Computed values

Q: What does r²SCAN give for LuFeB$_{2}$ (space group Pnma)?
A: The unit cell volume is 177.4 Å³ and the number of formula units Z is 4.

Task: estimate the r²SCAN result for GeW$_{2}$O$_{6}$ (space group P2$_{1}$/c).
Answer: volume of the unit cell 518.8 Å³ and number of atoms in the cell 36

Q: What does PET-OMat-S (machine-learned potential) give for IrCo7 (space group Fmmm)?
A: The unit cell volume is 365.3 Å³ and the number of formula units Z is 4.

Q: What does r²SCAN give for tin diselenide (space group Fdd2)?
A: The conventional cell volume (Z = 8) is 776.7 Å³.